Simulation summary

AlBP2 (space group #156); MACE-MPA-0 (machine-learned potential); unit cell volume 63.78 Å³; number of atoms in the cell 4
wurtzite magnesium telluride (space group #186); PBE; unit cell volume 137.9 Å³; number of atoms in the cell 4